Simulation summary

[r²SCAN+rVV10] a-In0.71W0.16Zn0.13O1.675 (remark: a learned potential made the glass): density ρ = 6.85 g/cm^3
[DFT-LDA] V3CN2 in Amm2, lattice fixed to that of Ta3CN2: electronic density of states near the Fermi level (within about 0.2 eV) = 0.345 states/eV per atom
[r²SCAN+rVV10] Ba3YSe4 in Cmmm: interband contribution to ε2 at 0.5 eV = 0.15, interband contribution to ε2 at 0.75 eV = 1.8, interband contribution to ε2 at 1 eV = 0.67, interband contribution to ε2 at 1.25 eV = 0.40, interband contribution to ε2 at 1.5 eV = 0.39, interband contribution to ε2 at 2 eV = 0.13
[r2SCAN meta-GGA] CaRuO4 in I41/amd (remark: without LO-TO splitting): highest-frequency Γ mode without LO–TO splitting = 884 cm^-1